According to HSEsol, In2Ge (C2/m) has a volume of the conventional unit cell of 282.5 Å³ and a number of formula units Z of 4.

At the DFT (LDA) level, Al3B2As5 (Imm2) shows a volume of the conventional unit cell of 367.0 Å³ and a number of formula units Z of 2.

At the r²SCAN+rVV10 level, MgGeN2 (I-42d) shows a unit cell volume of 186.6 Å³ and a number of atoms in the cell of 16.

At the PBE+U level, hexagonal K2MnF6 shows a unit-cell volume of 281.2 Å³ and a number of atoms in the cell of 18.

According to DFT-r2SCAN, CaLa2HfO6 (P21/c) has a unit cell volume of 289.6 Å³, a number of atoms in the cell of 20 and a volume per atom of 14.48 Å³.

According to DFT-r2SCAN, TiCo2Ge (Fm-3m) has a unit cell volume of 195.5 Å³, a number of formula units Z of 4 and a volume per atom of 12.22 Å³.

According to PET-OMAD-S+D3(BJ) (machine-learned potential), MgHfN2 (R-3m) has a unit cell volume (hexagonal axes, Z = 3) of 129.6 Å³ and a volume per atom of 10.80 Å³.

At the DFT-HSE06 level, LaAlPAs (R3m) shows a unit cell volume (hexagonal axes, Z = 6) of 697.3 Å³ and a volume per atom of 29.05 Å³.

According to Stillinger-Weber (force field), Cd2SSe (Cm) has a volume of the conventional unit cell of 629.5 Å³ and a number of formula units Z of 6.

At the LAK level, CeSn3 (Pm-3m) shows a volume of the unit cell of 112.9 Å³, a number of formula units Z of 1 and a volume per atom of 28.22 Å³.

At the DFT-r2SCAN level, BeB2N2 (P3m1) shows a unit cell volume (Z = 1) of 32.35 Å³.

According to MACE-MPA-0 (machine-learned potential), CoPd2PtTe6 (R-3) has a unit cell volume (hexagonal axes, 30 atoms) of 710.6 Å³.

According to rev-vdW-DF2, Pd2SeS3 (Pc) (remark: doubtful: it relaxed to a cell whose proportions differ from the given one's by over 8%) has a cell volume V (12 atoms) of 225.8 Å³.

At the DFT-PBEsol level, TaW2SiGe5 (Cm) shows a conventional cell volume of 269.2 Å³ and a number of formula units Z of 2.

According to optB86b-vdW, LaTiPt2Ga (I-4m2) has a unit-cell volume (10 atoms) of 198.2 Å³ and a volume per atom of 19.82 Å³.

At the DFT-r2SCAN level, Li8SrPt (R-3) shows a conventional cell volume (hexagonal axes) of 724.2 Å³, a number of atoms in the cell of 30 and a volume per atom of 24.14 Å³.

At the r²SCAN+rVV10 level, Ba5Ag6C32 (P2/m) shows a cell volume (Z = 1) of 657.9 Å³.

At the DFT-PBEsol level, Ti4VGa5 (P4/mmm) shows a unit cell volume (10 atoms) of 147.4 Å³ and a volume per atom of 14.74 Å³.

According to AM05, B3 AlSb has a cell volume of 234.5 Å³ and a number of atoms in the cell of 8.

At the DFT-r2SCAN level, Ta2CAs (P63/mmc) shows a unit cell volume of 113.6 Å³, a number of formula units Z of 2 and a volume per atom of 14.20 Å³.

At the DFT-HSE06 level, FePt2Hg (P4/mmm) shows a unit-cell volume of 63.86 Å³ and a number of formula units Z of 1.

According to DFT-PBE, CaAgAs (P63/mmc) has a unit cell volume of 137.5 Å³, a number of atoms in the cell of 6 and a volume per atom of 22.91 Å³.

At the DFT (LDA) level, Ag2HgSnSe3Te (Cm) shows a unit cell volume of 448.7 Å³ and a number of atoms in the cell of 16.

At the r²SCAN+U level, Li2NiO3 (C2/m) shows a unit cell volume (24 atoms) of 188.9 Å³.

At the HISS level, Co2PtNiSi2 (P-4m2) shows a unit cell volume of 74.54 Å³ and a number of formula units Z of 1.

At the DFT (LDA) level, Sr6PbSnO2 (P4/mmm) shows a cell volume V (Z = 1) of 256.6 Å³.

At the SOGGA level, LaHf2Cd3In6 (C2/m) shows a unit-cell volume (24 atoms) of 527.7 Å³ and a volume per atom of 21.99 Å³.

At the DFT-r2SCAN level, Ta2NbC2 (R-3m) shows a conventional cell volume (hexagonal axes, Z = 3) of 191.8 Å³.

At the DFT-r2SCAN level, LaScNi4 (F-43m) shows a cell volume (Z = 4) of 356.6 Å³.

According to DFT-PBEsol, TaNi3 (Pm-3n) has a unit cell volume (Z = 2) of 97.15 Å³ and a volume per atom of 12.14 Å³.

At the DFT-r2SCAN level, WCoSi (Pnma) shows a unit cell volume of 148.2 Å³ and a number of formula units Z of 4.

According to DFT-HSE06, CaBe3O4 (P-62c) has a unit-cell volume of 155.5 Å³ and a number of formula units Z of 2.